DFT results

tetragonal CaAu2Al2 [P4/nmm]; r²SCAN; unit cell volume (Z = 2): 201.2 Å³
cubic Cs2MnPdF6 [Fm-3m]; r²SCAN+rVV10; unit cell volume (40 atoms): 639.6 Å³
monoclinic PtPd3GeSi3 [Pm]; LDA; unit cell volume: 118.1 Å³; number of formula units Z: 1
monoclinic LaSmSiO5 [C2/c]; r²SCAN; unit cell volume (Z = 8): 942.7 Å³
fluorite-type platinum dialuminide; GGA-PBEsol; unit cell volume: 205.9 Å³; number of formula units Z: 4
trigonal InGa5Sb3As3 [P3m1]; PET-MAD-S 1.6 (machine-learned potential); unit cell volume: 321.6 Å³; number of atoms in the cell: 12; volume per atom: 26.80 Å³
trigonal Fe25Si9 [P-3]; r²SCAN; unit cell volume (34 atoms): 392.0 Å³
trigonal Cd3ZnSeTe3 [P3m1]; MS2; unit cell volume: 249.0 Å³; number of formula units Z: 1